| compound | method | remark | hole barrier [eV] |
|---|---|---|---|
| largely disordered PtSc on amorphous Al2O3 with 2 O/nm² between them | r²SCAN with HSE06 band edges | a learned potential made the glass; doubtful | 4.856 |
| P42/mnm TaO2(110) on R-3m Bi2Se3(0001) | r²SCAN+rVV10 with HSE06 band edges | this method failed a lab check: a barrier's change between two metals on one substrate | 0.78 |
| GaN–amorphous Al0.6Ga0.4O0.91N0.39 interface | r²SCAN with hybrid band edges | a learned potential made the glass | 0.011 |
| film of largely disordered Pb3Be on amorphous ZrO2, with 4.5 O/nm² at the interface | r²SCAN with HSE06 band edges | a learned potential made the glass; doubtful | 3.431 |